crystal; functional; remark; result
film of largely disordered CdHf on HfO2, with 2 O/nm² at the interface; r²SCAN with HSE06 band edges; "a learned potential made the glass; doubtful"; hole barrier height 4.361 eV
Fm-3m HoS(100) on Pnma BaH2(100); r²SCAN+rVV10 with HSE06 band edges; "this method failed a lab check: a barrier's change between two metals on one substrate; 4f levels left out"; hole barrier height 3.23 eV
film of Zr3Pt on SiO2; r²SCAN with HSE06 band edges; "a learned potential made the glass; doubtful"; hole barrier height 5.56 eV
film of crystalline HfVN2 on Al2O3, with 7 O/nm² at the interface; r²SCAN with HSE06 band edges; "a learned potential made the glass; doubtful"; hole barrier height 2.835 eV
film of PtTc on HfO2; r²SCAN with HSE06 band edges; "a learned potential made the glass; doubtful"; hole barrier height 3.27 eV
film of crystalline HfWC2 on Al2O3; r²SCAN with HSE06 band edges; "a learned potential made the glass; doubtful"; hole barrier height 4.378 eV
crystalline Zr3Mo on amorphous HfO2; r²SCAN with HSE06 band edges; "a learned potential made the glass; doubtful"; hole barrier height 4.292 eV
Ga0.6Zr0.4O1.7 in contact with 4H-SiC; r²SCAN with hybrid band edges; a learned potential made the glass; valence-edge offset (hole barrier) 2.22 eV
Tb0.8La0.2O1.5 in contact with GaN; r²SCAN with hybrid band edges; "a learned potential made the glass; 4f levels left out"; valence-edge offset (hole barrier) 0.715 eV
film of Al3Re on HfSiO4; r²SCAN with HSE06 band edges; "a learned potential made the glass; doubtful"; hole barrier height 4.742 eV
Pt3Sn(111)/1L-BiOI; r²SCAN+rVV10 with HSE06 band edges; this method failed a lab check: a barrier's change between two contacts, against spectra; hole barrier height 2.01 eV
Sn0.6La0.4O1.8 in contact with 4H-SiC; r²SCAN with hybrid band edges; a learned potential made the glass; valence-edge offset (hole barrier) 1.931 eV